DFT results

formula; symmetry; functional; result
BPO₄; F-43m; HSE06; "unit-cell volume 316.6 Å³; number of formula units Z 4; volume per atom 13.19 Å³"
Mg₄PtZn₂; R-3m; r²SCAN; unit-cell volume (hexagonal axes, 21 atoms) 383.2 Å³
CeYB₈; Cmmm; r²SCAN; "unit-cell volume 413.2 Å³; number of formula units Z 4; volume per atom 10.33 Å³"
InGeO; C2/m; r²SCAN; "unit-cell volume 2864 Å³; number of formula units Z 48"
C15 TaV₂; Fd-3m; r²SCAN; "unit-cell volume 358.0 Å³; number of atoms in the cell 24"
TaVF; Cm; LDA; "unit-cell volume 77.44 Å³; number of formula units Z 2; volume per atom 12.91 Å³"
Ag8Cu; R-3; PET-MAD-S 1.6 (machine-learned potential); "unit-cell volume (hexagonal axes) 453.6 Å³; number of atoms in the cell 27"
Pt₃Ge; I4/mcm; r²SCAN; unit-cell volume (Z = 4) 244.3 Å³
Cd₃PBi; Cmme; GGA-PBEsol; unit-cell volume (Z = 4) 516.2 Å³
SnGe₅N₈; Pm; GGA-PBEsol; "unit-cell volume (14 atoms) 182.3 Å³; volume per atom 13.02 Å³"
LiCd2InTe2Se2; Fmm2; GGA-PBEsol; unit-cell volume (Z = 4) 957.3 Å³
ReO3-type CaZrF₆; -; r2SCAN-L; "unit-cell volume (32 atoms) 618.9 Å³; volume per atom 19.34 Å³"